First-principles data

When Pt3Rh (space group P-6m2) is calculated with DFT (r2SCAN), the cell volume is 59.82 Å³ and the number of formula units Z is 1.

We ran r2SCANh on ZnGeN2 (zinc germanium nitride) (space group P-4m2) and found that its cell volume is 44.76 Å³ and its number of atoms in the cell is 4.

We ran r2SCAN+rVV10 on C16H16O5 (space group P2_1) and found that its cell volume is 646.8 Å³ and its number of formula units Z is 2.

We ran DFT (LDA) on Cl (chlorine) (space group I4/mmm) and found that its cell volume (2 atoms) is 41.52 Å³.

We ran r2SCAN+rVV10 on SnReO3 (space group R-3) and found that its cell volume (hexagonal axes, 30 atoms) is 429.6 Å³ and its volume per atom is 14.32 Å³.

When NbPtSe2Te2 (space group P-3m1) is calculated with DFT (LDA), the cell volume is 132.5 Å³ and the number of formula units Z is 1.

When BaCu3Se3 (space group Pm-3n) is calculated with DFT (r2SCAN), the cell volume (Z = 2) is 311.4 Å³ and the volume per atom is 22.24 Å³.

We ran TM on Ti5TaIr2 (space group P-4m2) and found that its cell volume is 125.6 Å³ and its number of atoms in the cell is 8.